Formula	Space group	Method	Remark	Net moment [μB/formula unit]
cubic TiOsIrGa	No. 216	r2SCAN meta-GGA	-	0.00
monoclinic CsBi$_5$Te$_8$	No. 12	r2SCAN+rVV10	-	0.00
cubic AcIr	No. 221	DFT (PBE)	-	0.00
Fe2P2O7	C2/m	HSE12s	other calculations of this phase find no net moment	8.00
Fe2CoNi5	Pmmm	DFT (PBE)	another spin order may be lower	10.53
CdCl2-type NiI$_2$	-	DFT (PBE)	in its own antiferromagnetic order	0.00
trigonal AuNiCo$_6$In$_4$	No. 156	r2SCAN meta-GGA	another spin order may be lower	10.09
RbCa2H5	I4/mcm	r2SCAN meta-GGA	-	0.00
orthorhombic N$_4$S$_4$O$_3$	No. 42	r2SCAN+D4	-	0.00
orthorhombic ZrBi	No. 63	r2SCAN+rVV10	-	0.00
RbZnP	P63/mmc	r2SCAN+rVV10	-	0.00
monoclinic TiNbS$_4$	No. 10	r2SCAN meta-GGA	-	0.00